Computed values

NiCr4AgSe8 in #216 was studied in PBEsol+DMFT, where its largest lasting moment of a d shell in the paramagnet equals 3.044 μB and its largest instantaneous moment of a d shell equals 3.301 μB. the AlCuNiCo (110) surface in #216 (4.0 Å thin film) was studied in PBEsol+DMFT, where its largest lasting moment of a d shell in the paramagnet equals 0.912 μB, its largest instantaneous moment of a d shell equals 1.534 μB and its mass enhancement of the quasiparticles equals 2.784. Within PBEsol+DMFT, the SnTiS3Se (110) surface in #44 (5.0 Å thin film) is found to have a largest lasting moment of a d shell in the paramagnet of 0.083 μB, a largest instantaneous moment of a d shell of 1.491 μB and a mass enhancement of the quasiparticles of 1.086. Within PBEsol+DMFT, Rh3TiCa2 in #166 is found to have a largest lasting moment of a d shell in the paramagnet of 0.183 μB, a largest instantaneous moment of a d shell of 1.607 μB and a mass enhancement of the quasiparticles of 1.133. Within PBEsol+DMFT, V3NbTi4Si4 in #121 is found to have a largest lasting moment of a d shell in the paramagnet of 0.191 μB, a largest instantaneous moment of a d shell of 1.836 μB and a mass enhancement of the quasiparticles of 1.227. Within PBEsol+DMFT, Cd5ZnNiMn in #38 is found to have a largest lasting moment of a d shell in the paramagnet of 3.179 μB and a largest instantaneous moment of a d shell of 3.346 μB. Within PBEsol+DMFT, L12 SnPd3 is found to have a largest lasting moment of a d shell in the paramagnet of 0.018 μB, a largest instantaneous moment of a d shell of 0.674 μB and a mass enhancement of the quasiparticles of 1.026. Within PBEsol+DMFT, CaYRh4 in F-43m is found to have a largest lasting moment of a d shell in the paramagnet of 0.095 μB, a largest instantaneous moment of a d shell of 1.211 μB and a mass enhancement of the quasiparticles of 1.185. Within PBEsol+DMFT, TaMnNi5Rh in Pmmm (+1.6% uniaxial strain along [010]) is found to have a largest lasting moment of a d shell in the paramagnet of 3.676 μB and a largest instantaneous moment of a d shell of 3.812 μB. PtRu2Zr3 in #123 (+1% (001) biaxial strain) was studied in PBEsol+DMFT, where its largest lasting moment of a d shell in the paramagnet equals 0.064 μB, its largest instantaneous moment of a d shell equals 1.486 μB and its mass enhancement of the quasiparticles equals 1.050. D022 Pd3Nb was studied in PBEsol+DMFT, where its largest lasting moment of a d shell in the paramagnet equals 0.184 μB, its largest instantaneous moment of a d shell equals 1.773 μB and its mass enhancement of the quasiparticles equals 1.149. MoVS2Se2 in #187 was studied in PBEsol+DMFT, where its largest lasting moment of a d shell in the paramagnet equals 0.540 μB, its largest instantaneous moment of a d shell equals 1.830 μB and its mass enhancement of the quasiparticles equals 1.458. Pt_{Ti} in TiCoInS3 in #11 (on 1 of 6 sublattice sites) was studied in PBEsol+DMFT, where its largest lasting moment of a d shell in the paramagnet equals 0.628 μB and its largest instantaneous moment of a d shell equals 1.540 μB. V2AgNaO4F4 in #13 was studied in PBEsol+DMFT, where its largest lasting moment of a d shell in the paramagnet equals 0.066 μB and its largest instantaneous moment of a d shell equals 1.439 μB. Within PBEsol+DMFT, AlCo7 in #225 is found to have a largest lasting moment of a d shell in the paramagnet of 0.718 μB, a largest instantaneous moment of a d shell of 1.640 μB and a mass enhancement of the quasiparticles of 2.085. Within PBEsol+DMFT, Ru2Y2O7 pyrochlore is found to have a largest lasting moment of a d shell in the paramagnet of 1.601 μB and a largest instantaneous moment of a d shell of 2.031 μB. In2MnZnF6 in Fm-3m (-3% uniaxial strain along [110], other dimensions held) was studied in PBEsol+DMFT, where its largest lasting moment of a d shell in the paramagnet equals 4.899 μB and its largest instantaneous moment of a d shell equals 4.909 μB. Within PBEsol+DMFT, Pd4Ag3 in I4/mmm is found to have a largest lasting moment of a d shell in the paramagnet of 0.054 μB, a largest instantaneous moment of a d shell of 0.637 μB and a mass enhancement of the quasiparticles of 1.099. Within PBEsol+DMFT, V3Cr3Ge2 in R32 is found to have a largest lasting moment of a d shell in the paramagnet of 0.152 μB, a largest instantaneous moment of a d shell of 1.972 μB and a mass enhancement of the quasiparticles of 1.266. BiVTe in #31 was studied in PBEsol+DMFT (remark: not the ground state), where its largest lasting moment of a d shell in the paramagnet equals 2.709 μB and its largest instantaneous moment of a d shell equals 3.008 μB. Within PBEsol+DMFT, the (110) surface of Hf2ZrCoCu2Al3 in Amm2 (5.6 Å film) is found to have a largest lasting moment of a d shell in the paramagnet of 0.150 μB, a largest instantaneous moment of a d shell of 1.411 μB and a mass enhancement of the quasiparticles of 1.062. Sc3Co2Sn in P4/mmm was studied in PBEsol+DMFT, where its largest lasting moment of a d shell in the paramagnet equals 0.221 μB, its largest instantaneous moment of a d shell equals 1.412 μB and its mass enhancement of the quasiparticles equals 1.329. AuNbZr2 in #123 was studied in PBEsol+DMFT, where its largest lasting moment of a d shell in the paramagnet equals 0.163 μB, its largest instantaneous moment of a d shell equals 1.758 μB and its mass enhancement of the quasiparticles equals 1.049. Neutral v_{P} in V5B2P in #140 (32 atoms/cell) was studied in PBEsol+DMFT, where its largest lasting moment of a d shell in the paramagnet equals 0.178 μB and its largest instantaneous moment of a d shell equals 1.850 μB. Within PBEsol+DMFT, Ga5HfTi2 in #107 is found to have a largest lasting moment of a d shell in the paramagnet of 0.178 μB, a largest instantaneous moment of a d shell of 1.644 μB and a mass enhancement of the quasiparticles of 1.138. ZrNiP in P-6m2 was studied in PBEsol+DMFT, where its largest lasting moment of a d shell in the paramagnet equals 0.052 μB, its largest instantaneous moment of a d shell equals 0.988 μB and its mass enhancement of the quasiparticles equals 1.076. Within PBEsol+DMFT, AlCu2Ti in #194 (+0.75% (0001) biaxial strain) is found to have a largest lasting moment of a d shell in the paramagnet of 0.142 μB, a largest instantaneous moment of a d shell of 1.670 μB and a mass enhancement of the quasiparticles of 1.156. Within PBEsol+DMFT, AgMn2InTe4 in I-42m (+0.75% biaxial strain in the (001) plane) is found to have a largest lasting moment of a d shell in the paramagnet of 4.818 μB and a largest instantaneous moment of a d shell of 4.838 μB. Within PBEsol+DMFT, SnInRh in #46 is found to have a largest lasting moment of a d shell in the paramagnet of 0.053 μB, a largest instantaneous moment of a d shell of 1.138 μB and a mass enhancement of the quasiparticles of 1.049. Within PBEsol+DMFT, Cu2Ni5Mn in #139 (at p = 12 GPa) is found to have a largest lasting moment of a d shell in the paramagnet of 3.062 μB and a largest instantaneous moment of a d shell of 3.333 μB.